With r²SCAN, we obtain for BiCa3LaTe3 in P4/mmm a volume of 33.9 Å³/atom.
With GAM, we obtain for γ-titanium monoaluminide in P4/mmm (remark: without LO-TO splitting) a top optical phonon of 349 cm-1.
Calculations on a N(i) center in hafnon (hafnium(IV) silicate) with DD-RSH-CAM yield a zero phonon line (electron capture at charge 0) of 4.62 eV, a relaxation energy (electron capture at charge 0) of 1.81 eV, a mean phonon energy (electron capture at charge 0) of 85 meV, a lower bound on the Huang Rhys factor (electron capture at charge 0) of 21.2, a classical barrier to nonradiative capture (electron capture at charge 0) of 1.09 eV and an emission peak if radiative (electron capture at charge 0) of 2.81 eV.
Calculations on Hf0.5La0.39Si0.11O1.475N0.22 glass with r²SCAN+rVV10 (remark: a learned potential made the glass; this method failed its lab check; its conductivities tend to be low) yield a Allen-Feldman thermal conductivity (600 K) of 0.809 W/(m K).